Calculated properties

Within DFT (PBEsol), GePb<sub>8</sub>C in R3m is found to have a unit cell volume (hexagonal axes, Z = 3) of 1025 Å³ and a volume per atom of 34.17 Å³. Within PET-OMat-S (machine-learned potential), Au<sub>5</sub>SiP in P4/mmm is found to have a unit cell volume of 126.7 Å³, a number of atoms in the cell of 7 and a volume per atom of 18.10 Å³. Within DFT (r2SCAN), SnCaSe<sub>2</sub> in P4/mmm is found to have a unit cell volume of 107.1 Å³, a number of formula units Z of 1 and a volume per atom of 26.77 Å³. Sr<sub>2</sub>O<sub>4</sub> in C2/m was studied in DFT (r2SCAN), where its unit cell volume (Z = 2) equals 203.9 Å³ and its volume per atom equals 16.99 Å³. CdK<sub>2</sub>O<sub>2</sub> in I4/mmm was studied in mBEEF, where its unit cell volume (10 atoms) equals 222.3 Å³. GaSc<sub>6</sub>YN<sub>8</sub> in Cmmm was studied in DFT (PBEsol), where its unit cell volume (32 atoms) equals 363.4 Å³ and its volume per atom equals 11.36 Å³. Within DFT (r2SCAN), WMoRuCo in Pmm2 is found to have a unit cell volume (4 atoms) of 55.16 Å³ and a volume per atom of 13.79 Å³. Within DFT (PBEsol), WNbCN in Pmma is found to have a unit cell volume (8 atoms) of 82.62 Å³ and a volume per atom of 10.33 Å³. Within DFT (PBEsol), GaIn<sub>6</sub>Sb<sub>2</sub>As<sub>5</sub> in R3m is found to have a unit cell volume (hexagonal axes, 42 atoms) of 1224 Å³ and a volume per atom of 29.14 Å³. Within DFT (r2SCAN), SbFeO3 in Pm (remark: not the ground state) is found to have a unit cell volume of 67.65 Å³, a number of atoms in the cell of 5 and a volume per atom of 13.53 Å³. Within DFT (PBEsol), GaAlNSb in P3m1 is found to have a unit cell volume (8 atoms) of 137.4 Å³ and a volume per atom of 17.17 Å³. Within PET-OMAD-S (machine-learned potential), WZ InAs is found to have a unit cell volume of 113.1 Å³, a number of formula units Z of 2 and a volume per atom of 28.27 Å³. Within DFT (PBEsol), Al<sub>2</sub>ZnV in I-4m2 is found to have a unit cell volume of 112.5 Å³ and a number of formula units Z of 2. CrRbCl<sub>3</sub> in P2<sub>1</sub>/c was studied in r2SCAN+rVV10, where its unit cell volume (20 atoms) equals 512.0 Å³. Within DFT (r2SCAN), delafossite NbCuN<sub>2</sub> is found to have a unit cell volume (hexagonal axes, 12 atoms) of 148.6 Å³. Within GFN1-xTB (tight binding), GaB<sub>4</sub>N<sub>3</sub>P<sub>2</sub> in R3m is found to have a unit cell volume (hexagonal axes) of 289.1 Å³ and a number of atoms in the cell of 30. Within DFT (LDA), ZnHgSeTe in R3m is found to have a unit cell volume (hexagonal axes) of 326.5 Å³ and a number of atoms in the cell of 12. Within r2SCAN+rVV10, MgAl2TeSeS2 in R3m is found to have a unit cell volume (hexagonal axes, Z = 3) of 508.2 Å³. Within DFT (PBEsol), Ca2Mg2CuSe5 in Imm2 is found to have a unit cell volume (20 atoms) of 432.5 Å³. Within optB86b-vdW, AlScZn<sub>2</sub>Se<sub>5</sub> in R3m is found to have a unit cell volume (hexagonal axes) of 640.2 Å³, a number of formula units Z of 3 and a volume per atom of 23.71 Å³. Within DFT (PBE), V<sub>2</sub>Si in I4/mcm is found to have a unit cell volume (12 atoms) of 159.7 Å³. TcF<sub>7</sub> in Aea2 was studied in r2SCAN+rVV10, where its unit cell volume (Z = 4) equals 420.5 Å³. Ge5C2F2 in P1 was studied in r2SCAN+rVV10, where its unit cell volume (Z = 6) equals 936.4 Å³. Zn<sub>5</sub>Se<sub>2</sub>Te<sub>3</sub> in R3m was studied in Stillinger-Weber (force field), where its unit cell volume (hexagonal axes) equals 782.5 Å³ and its number of formula units Z equals 3. Within DFT (r2SCAN), PtZnAc<sub>2</sub>O<sub>6</sub> in P2<sub>1</sub>/c is found to have a unit cell volume (Z = 2) of 262.8 Å³. calcite-type InBO<sub>3</sub> in R-3c was studied in r2SCANh, where its unit cell volume (hexagonal axes, 30 atoms) equals 312.0 Å³ and its volume per atom equals 10.40 Å³. Within PET-OMat-S (machine-learned potential), Ti2AlC MAX phase in P63/mmc is found to have a unit cell volume (Z = 2) of 112.0 Å³ and a volume per atom of 14.00 Å³. HfNbCu in P4/nmm was studied in hybrid DFT (HSE06), where its unit cell volume (6 atoms) equals 103.8 Å³. CdHg2ZnTe2S2 in Amm2 was studied in HISS, where its unit cell volume (16 atoms) equals 451.1 Å³. Ga<sub>4</sub>PtAu<sub>3</sub> in P4/mmm was studied in PET-OMat-S (machine-learned potential), where its unit cell volume (8 atoms) equals 138.0 Å³ and its volume per atom equals 17.25 Å³. Within r2SCAN+rVV10, Ge<sub>4</sub>As<sub>2</sub>S in R-3m is found to have a unit cell volume (hexagonal axes, Z = 3) of 413.7 Å³. Within DFT (r2SCAN), Ta2CrMn in Fm-3m is found to have a unit cell volume (Z = 4) of 230.7 Å³.